We ran GFN1-xTB (tight binding) on monoclinic Ge₃C₄ (C2/m) and found that its cell volume V is 322.4 Å³ and its number of formula units Z is 4.